DFT results

With r2SCAN, we obtain for MgAg<sub>4</sub>Au (C2/m) a field gradient Vzz (Mg) of -0.25 ×10²¹ V/m², a field gradient's asymmetry (Mg) of 0.70, a quadrupole coupling size (Mg) of 1.22 MHz and a highest NQR line (Mg) of 0.338 MHz.

Calculations on Mg<sub>8</sub>Ag<sub>2</sub>In (C2/m) with r2SCAN yield an interband ε2 (3 eV) of 4.5 and an interband ε2 (5 eV) of 0.96.

Calculations on K2ErYTe4 (P2/m) with r2SCAN+rVV10 (remark: 4f levels left out) yield an energy above hull of 0.0 meV/atom, a density of 5.07 g/cm³ and a formation energy with spin-orbit coupling of -1.638 eV/atom.

Calculations on R3c BaB2O4(11-20) on P63/mmc InSe(0001) with r2SCAN+rVV10 with HSE06 band edges yield a valence offset (film less substrate) of -1.07 eV and a conduction offset (film less substrate) of 4.53 eV.

Calculations on V8O (P42/mnm) with r2SCAN+rVV10 yield a free path beyond which half of the heat is carried at 300 K by the Boltzmann equation in r2SCAN of 60.2 nm and a share of the heat-carrying phonons' scattering that is by four-phonon collisions at 300 K by the Boltzmann equation in r2SCAN of 5.0 %.

With r2SCAN+U, we obtain for Ba<sub>3</sub>NiSb<sub>2</sub>O<sub>9</sub> (P6<sub>3</sub>/mmc) a rms displacement at 298 K (O, c) of 0.097 Å and a rms displacement at 298 K (O, perpendicular to c) of 0.098 Å.

With PET-OMAD-S (machine-learned potential), we obtain for BaCaSi<sub>4</sub> (P6/mmm) (2/2 SL) an energy of formation of -0.40 eV per atom.

With r2SCAN, we obtain for Sc<sub>6</sub>SeS<sub>5</sub> (C2/m) a shear modulus of 55.8 GPa, a Young's modulus of 141 GPa, a Poisson ratio of 0.27, a density of 3.88 g/cm³, a hydrostatic bulk modulus of 102 GPa and a universal anisotropy index of 1.4.

With r2SCAN, we obtain for Zr<sub>2</sub>WSi<sub>2</sub> (P4/mbm) an energy of formation of -0.77 eV per atom.

Calculations on Y<sub>2</sub>ThSi<sub>4</sub> (Immm) with r2SCAN yield a unscreened plasma energy of free electrons of 3.65 eV, a least unscreened plasma energy over polarisations of 2.89 eV, a lowest plasmon of 15.35 eV, a plasmonic quality −ε1/ε2 at 633 nm of 0.22, a sunlight absorbed by an opaque piece of 44 % and a daylight through a 10 nm film of 30 %.

Calculations on ZrTiAs2 (P-3m1) with r2SCAN yield an energy of formation of -1.20 eV per atom.

Calculations on N on O's site next to interstitial H in hexagonal La2O3 (P-3m1) with PBE0 (remark: N_O–H_i(+5) may not be converged; N_O(+4) may not be converged) yield a binding energy (positive if they attract) (N_O(+4) + H_i(+1) → N_O–H_i(+5)) of -0.30 eV.

Calculations on Mo<sub>2</sub>Al<sub>3</sub> (I4/mmm) (-1.2% biaxial strain parallel to (001)) with PBEsol yield a volume of 14.9 Å³ per atom.

With HSE06, we obtain for an interstitial nickel atom in glassy InGaZnO<sub>4</sub> (remark: this method missed its lab check; a learned potential made the glass; often inside a band) a standard deviation over sites of the vertical level above valence band (charge +2 to +3) of 0.08 eV.

With r2SCAN, we obtain for Ti3Nb3Al2 (Pmmm) a mean interband ε2 from 800 to 2500 nm of 46.

With r2SCAN, we obtain for Zr<sub>3</sub>Cu<sub>2</sub>Zn (Fd-3m) a quadrupole coupling size (Cu) of 0.475 MHz, a highest NQR line (Cu) of 0.238 MHz, a field gradient Vzz (Zn) of 0.49 ×10²¹ V/m², a field gradient's asymmetry (Zn) of 0.00, a quadrupole coupling size (Zn) of 1.44 MHz and a highest NQR line (Zn) of 0.432 MHz.